Formula	Space group	Method	Result
BaAu2Zn2	I4/mmm	SOGGA	unit cell volume (10 atoms) 217.9 Å³
Zr2Zn2GaSn	P-6m2	PET-OMAD-S (machine-learned potential)	unit cell volume (Z = 1) 107.4 Å³; volume per atom 17.91 Å³
Ti2CoNiGe2	Pmc21	PET-OMat-S (machine-learned potential)	unit cell volume (Z = 2) 167.2 Å³
MgSn2F6	P21/c	DFT (r2SCAN)	unit cell volume 342.9 Å³; number of atoms in the cell 18
Sr2RhO4	I4/mmm	DFT (r2SCAN)	unit cell volume (Z = 2) 191.5 Å³
Heusler ScPd2Sn	Fm-3m	DFT (r2SCAN)	unit cell volume (16 atoms) 279.6 Å³
Mn2SiO4	Pnma	DFT (PBE)	unit cell volume 329.8 Å³; number of formula units Z 4
Mg2TiGeO6	R3	SevenNet-l3i5 (machine-learned potential)	unit cell volume (hexagonal axes) 309.9 Å³; number of formula units Z 3; volume per atom 10.33 Å³